| Formula | Symmetry | Theory | Result |
|---|---|---|---|
| NaCl-type ScP | - | PET-OMAD-S (machine-learned potential) | unit-cell volume 144.4 Å³; number of atoms in the cell 8 |
| SrFe(SeO4)2 | P-1 | r²SCAN+U | volume of the conventional unit cell (12 atoms) 156.1 Å³; volume per atom 13.01 Å³ |
| LaMgNi2Ga2 | P-3m1 | AM05 | unit cell volume 105.4 Å³; number of atoms in the cell 6; volume per atom 17.57 Å³ |
| KVTeO6 | P3 | DFT (r2SCAN) | cell volume V 134.3 Å³; number of formula units Z 1 |
| CsRb2K2H5 | C2/m | DFT (LDA) | unit cell volume 452.1 Å³; number of formula units Z 2 |
| vacancy-ordered double perovskite Cs2ZrCl6 | - | DFT (PBEsol) | volume of the unit cell (36 atoms) 1110 Å³ |
| MgTiGeO5 | Amm2 | rigid-ion Morse (force field) | unit cell volume 358.2 Å³; number of formula units Z 4 |
| VO2 | P63/mmc | rVV10 | volume of the conventional unit cell (6 atoms) 63.56 Å³; volume per atom 10.59 Å³ |
| TaNiIr | C2/m | DFT (r2SCAN) | cell volume (12 atoms) 171.4 Å³; volume per atom 14.28 Å³ |
| Pb2Zn2STe2Se | Pm | r²SCAN+SOC | volume of the conventional unit cell 235.3 Å³; number of formula units Z 1 |
| CsTlZrCl6 | P-31c | r²SCAN+rVV10 | unit-cell volume 634.9 Å³; number of atoms in the cell 18 |
| CaPbHfTiO6 | Pm | MACE-MPA-0 (machine-learned potential) | cell volume 134.5 Å³; number of atoms in the cell 10 |
| C2Si3 | R3m | DFT (PBEsol) | cell volume V (hexagonal axes) 352.6 Å³; number of atoms in the cell 30; volume per atom 11.75 Å³ |
| Ta3CoB6 | Amm2 | DFT (PBE) | cell volume V (20 atoms) 189.4 Å³ |
| tetragonal RbCrF3 perovskite | - | r²SCAN+U+rVV10 | volume of the conventional unit cell 300.4 Å³; number of formula units Z 4 |
| TaSnSi6C4Ge4 | Amm2 | PET-OMAD-S (machine-learned potential) | cell volume V (32 atoms) 503.2 Å³ |
| fcc Cu | - | DFT (PBE) | cell volume 47.56 Å³; number of atoms in the cell 4 |
| Zr2Ag3 | I4/mmm | GAM | unit cell volume (Z = 2) 205.1 Å³ |
| Pd3Cu2Sn | Cmmm | DFT (r2SCAN) | conventional cell volume 352.3 Å³; number of atoms in the cell 24 |
| Y2PdGa | Amm2 | DFT (r2SCAN) | unit cell volume (Z = 2) 184.6 Å³ |
| half-Heusler ZrPdSn | - | DFT (r2SCAN) | cell volume V 257.2 Å³; number of atoms in the cell 12 |
| Pb2CdSeO6 | Fm-3m | BEEF-vdW | cell volume 548.7 Å³; number of formula units Z 4; volume per atom 13.72 Å³ |
| ScAsS | P3m1 | DFT (r2SCAN) | unit cell volume (15 atoms) 321.0 Å³; volume per atom 21.40 Å³ |
| Bi4Te4I3Cl | Cm | PET-OMat-S+D3(BJ) (machine-learned potential) | unit cell volume 873.2 Å³; number of formula units Z 2 |
| CsTbCdSe3 | Cmcm | B3LYP | conventional cell volume 829.9 Å³; number of atoms in the cell 24 |
| MgCl2 | P42/mnm | PET-OMAD-S (machine-learned potential) | cell volume V (6 atoms) 129.4 Å³ |
| MnCoPdNi | Pmmm | DFT (PBEsol) | cell volume (4 atoms) 47.87 Å³ |
| ZrCrAlC | P-6m2 | DFT (PBEsol) | conventional cell volume 111.4 Å³; number of atoms in the cell 8 |
| K2HgBr4 | Fd-3m | DFT (r2SCAN) | volume of the unit cell 2103 Å³; number of atoms in the cell 56 |
| RhPt2Zn | C2/m | DFT (PBEsol) | cell volume V 113.0 Å³; number of atoms in the cell 8 |
| Ca3Rh3SiAs2 | P-62m | DFT (r2SCAN) | volume of the conventional unit cell 163.8 Å³; number of formula units Z 1 |
| SrSn2Te3 | Immm | PET-OMat-S (machine-learned potential) | unit cell volume 419.2 Å³; number of formula units Z 2 |